Simulation summary

Within r2SCAN+rVV10, amorphous Si77Sr23 oxide (remark: a learned potential made the glass; the cells have voids) is found to have a mean Born charge (O) of -1.68 e, a mean Born charge (Si) of 3.14 e and a mean Born charge (Sr) of 2.41 e.